Simulation summary

Al2S3 [R-3c]
functional: HSE06 hybrid DFT
net magnetic moment: 0.00 μB/formula unit